Simulation summary

When B1 CdSe is calculated with DFT (PBE), the unit cell volume is 189.4 Å³, the number of formula units Z is 4 and the volume per atom is 23.67 Å³. When cubic AlIn₃P₄ (No. 215) is calculated with DFT (PBEsol), the unit cell volume is 192.2 Å³ and the number of formula units Z is 1. When Ru2Sn (Pnma) is calculated with DFT (r2SCAN), the unit cell volume is 188.0 Å³ and the number of atoms in the cell is 12. When α-Cr₂O₃ is calculated with vdW-DF-cx, the unit cell volume (hexagonal axes) is 282.6 Å³ and the number of atoms in the cell is 30. When Sr3Fe2O5 (Cmmm) is calculated with r²SCAN+U, the unit cell volume (20 atoms) is 283.8 Å³ and the volume per atom is 14.19 Å³. When trigonal Rb₃V₃O₈ (No. 164) is calculated with r²SCAN+U, the unit cell volume (Z = 1) is 220.8 Å³ and the volume per atom is 15.77 Å³. When cubic TmPt₂ (No. 227) is calculated with RPBE, the unit cell volume (24 atoms) is 456.0 Å³. When monoclinic CdAu₂GeTe₂Se₂ (No. 5) is calculated with r²SCAN+rVV10, the cell volume V (Z = 2) is 442.6 Å³. When cubic CaRuO3 (Pm-3m) is calculated with PW91, the unit cell volume is 59.86 Å³ and the number of formula units Z is 1. When KNa2Cu3P2 (R-3m) is calculated with r²SCAN+rVV10, the unit cell volume (hexagonal axes, 24 atoms) is 457.9 Å³. When orthorhombic ZnAsTe (No. 31) is calculated with DFT (PBEsol), the unit cell volume is 136.9 Å³ and the number of atoms in the cell is 6. When Sc8Si (I4/mmm) is calculated with DFT (r2SCAN), the unit cell volume is 409.6 Å³ and the number of formula units Z is 2.